Calculated properties

compound, symmetry, theory, electron polaron coupling constant α, electron polaron binding energy Ep [meV], m*_pol (electron) [mₑ], effective longitudinal optical phonon frequency [meV]
monoclinic AgSiF5, C2/c, r²SCAN, 4.28, 221, 1.7, 48